{"formula": "tetragonal Mo5Nb2Ta", "sg": "I4/mmm", "case": "(100) facet, 4.5 Å thick", "xc": "DFT (LDA)", "workfunction [eV]": 4.31}
{"formula": "hexagonal Co12Hf2P7", "sg": "P-6", "case": "(10-10) facet, outermost layer Co, subsurface P and Hf", "xc": "DFT (r2SCAN)", "workfunction [eV]": 4.31}
{"formula": "orthorhombic Ga2Fe3Mn3", "sg": "Pmmm", "case": "(010) facet, outermost layer MnFeGa2, subsurface Mn2Fe2", "xc": "DFT (r2SCAN)", "workfunction [eV]": 4.21}
{"formula": "rhombohedral ZnPdSr2", "sg": "R3m", "case": "(0001) facet, outermost layer Sr, subsurface PdZn", "xc": "r2SCAN+rVV10", "workfunction [eV]": 2.72}
{"formula": "hexagonal Cr5Si3B", "sg": "P63/mcm", "case": "(0001) facet, outermost layer Cr (out of Cr2B), subsurface Cr3Si3", "xc": "DFT (r2SCAN)", "workfunction [eV]": 3.82}
{"formula": "orthorhombic Cu3Pt2La", "sg": "Cmmm", "case": "(010) facet, outermost layer half a layer of LaCu, subsurface Cu", "xc": "DFT (r2SCAN)", "workfunction [eV]": 3.02}
{"formula": "hexagonal AlMn6LuGe5", "sg": "P-6m2", "case": "(11-20) facet", "xc": "DFT (r2SCAN)", "workfunction [eV]": 3.87}
{"formula": "rhombohedral Ti5Si", "sg": "R32", "case": "(01-12) facet, outermost layer TiSi, subsurface Ti", "xc": "DFT (r2SCAN)", "workfunction [eV]": 3.81}